First-principles data

Crystal, Space group, Case, Theory, Remark, Result
ZrI2Cl, "Amm2, #38", "Br_I (site 2 of 3), 1/16 substitution", vdW-DF2, -, substitution energy E_sub -0.5 eV
Sc6Ru2Bi, Immm, -, r²SCAN, -, average volume per atom 22 Å3/atom
C16H12N2O8, "P-1, #2", "V_N, site multiplicity 2, Wyckoff letter i, coordinates 0.23, 0.19, 0.63", r2SCAN+rVV10 with HSE06 band edges, -, unpaired electron number in the q = 0 state 1; unpaired electron number in the q = -1 state 0.00
C10H5BrCl2N2, "P21, #4", -, r2SCAN+rVV10, -, modulus of rigidity (G) 4.8 GPa; Young's modulus E 12.8 GPa; Poisson's ratio σ 0.33; ρ_calc 1.97 g/cm3; bulk modulus B 12.4 GPa; Ranganathan–Ostoja-Starzewski anisotropy index 2.9
Sr2ZnF6, "P21/c, #14", -, HSE, -, calculated energy band gap 7.8 eV
BaPdGa, "P213, #198", -, r²SCAN, -, incompressibility 49 GPa
Rb3AuI2, Immm, -, HLE17, -, hole conductivity effective mass (directional harmonic mean) 3.617 m0
chalcopyrite AgGaS2, -, V_Ga, HSE, further charges may be stable, ε(2+/+) − Ev 0.03 eV; Ec − ε(2+/+) 2.22 eV